Simulation summary

Q: What does r²SCAN give for orthorhombic Mg₂Zn₃Ga₃ in Pmmm?
A: The interband ε2 (3 eV) is 7.2 and the interband ε2 (5 eV) is 1.9.

Q: What does r²SCAN give for tetragonal CoRh₄Zn₂Ge in P4/mmm?
A: The interband ε2 (3 eV) is 15 and the interband ε2 (5 eV) is 6.6.